Calculated properties

CrCu3Al2 in Cmmm by SevenNet-0 (machine-learned potential) => unit cell volume (Z = 2) 158.1 Å³
rock-salt tantalum carbide in Fm3̄m, cubic by DFT (PBE) => volume of the conventional unit cell (Z = 4) 89.66 Å³
Na3CuMn2Te4 in Cm by DFT (r2SCAN) => unit cell volume (Z = 2) 564.6 Å³, volume per atom 28.23 Å³
titanium disulfide (TiS₂) in I4̄2d, tetragonal by PET-OMat-S (machine-learned potential) => unit cell volume 329.8 Å³, number of formula units Z 4
Cs2Cd2AsBi in P4mm by DFT-LDA => conventional cell volume (6 atoms) 192.1 Å³, volume per atom 32.02 Å³
H₃S₂ in P1, triclinic by r2SCAN+D3(BJ) => unit cell volume (10 atoms) 150.2 Å³, volume per atom 15.02 Å³
Al₃GaAs₄ in P4̄m2, tetragonal by DFT (r2SCAN) => cell volume V (8 atoms) 182.8 Å³, volume per atom 22.85 Å³
Nb3WB4 in Cm by hybrid DFT (HSE06) => cell volume V (16 atoms) 175.4 Å³
copper peroxide (CuO₂) in Fd3̄m, cubic by vdW-DF2 (remark: doubtful) => volume of the unit cell 597.7 Å³, number of formula units Z 16, volume per atom 12.45 Å³
Fe₃MgO₂F₆ in P2₁/c, monoclinic by PBE+U => unit cell volume 283.7 Å³, number of formula units Z 2
Ga₃NiCo₂ in P4/mmm, tetragonal by PET-OMat-S (machine-learned potential) => volume of the unit cell 72.71 Å³, number of formula units Z 1
InEuFr₂I₆ in Fm3̄m, cubic by r2SCAN+rVV10 => unit cell volume (Z = 4) 1916 Å³, volume per atom 47.91 Å³
Sc₂MnS₂Se₂ in P1, triclinic by DFT (r2SCAN) => unit-cell volume (7 atoms) 190.4 Å³
CuMgNaF₆ in P312, trigonal by vdW-DF-C09 => conventional cell volume (Z = 1) 111.9 Å³
C₁₃H₁₀INO₄ in P1̄, triclinic by r2SCAN+rVV10 => volume of the conventional unit cell (58 atoms) 611.3 Å³
HfW4C5 in R-3m by DFT (r2SCAN) => cell volume V (hexagonal axes) 320.1 Å³, number of atoms in the cell 30, volume per atom 10.67 Å³
PuAgCsBr₅ in C2/c, monoclinic by r2SCAN+rVV10 => volume of the unit cell 1189 Å³, number of atoms in the cell 32
SrIr2In2 in I4/mmm by DFT-LDA => cell volume V (Z = 2) 215.8 Å³
BiFeO3 in Pm by CHGNet 0.3.0 (machine-learned potential) (remark: not the ground state) => volume of the unit cell 71.79 Å³, number of formula units Z 1, volume per atom 14.36 Å³
Pr₂Te₄O₁₁ in C2/c, monoclinic by rVV10 => cell volume (Z = 4) 1083 Å³
PdMgLiSb in F4̄3m, cubic by DFT (r2SCAN) => conventional cell volume (Z = 4) 276.6 Å³
MoGeSi in P6̄2m, hexagonal by PET-OMat-S (machine-learned potential) => volume of the conventional unit cell (9 atoms) 137.7 Å³
NbTa₂CN₂ in P3m1, trigonal by PET-OMat-S (machine-learned potential) => cell volume V (Z = 1) 67.16 Å³
ZnCd₂Te₃ in P3m1, trigonal by WC => unit cell volume (6 atoms) 192.8 Å³
Zn₅CuIr₂ in I4/mmm, tetragonal by DFT (PBEsol) => conventional cell volume (16 atoms) 210.3 Å³
face-centered cubic platinum by GFN1-xTB (tight binding) => unit-cell volume 69.09 Å³, number of atoms in the cell 4, volume per atom 17.27 Å³
BaSrTl4Te4 in P2/m by r2SCAN+rVV10 => volume of the conventional unit cell 370.8 Å³, number of formula units Z 1
CdLiPSe₄ in I4̄, tetragonal by PET-OMat-S (machine-learned potential) => volume of the conventional unit cell (Z = 2) 396.0 Å³
NbPbO₃ in Pm3̄m, cubic by DFT-LDA => cell volume 64.89 Å³, number of atoms in the cell 5
PuVO4 in I41/amd by r2SCAN+U => conventional cell volume (24 atoms) 342.0 Å³
GaV₂C in R3̄m, rhombohedral by MS-PBEl => unit cell volume (hexagonal axes, 12 atoms) 143.3 Å³
Ca₂SrF₆ in P3̄m1, trigonal by HSEsol => cell volume V 125.9 Å³, number of atoms in the cell 9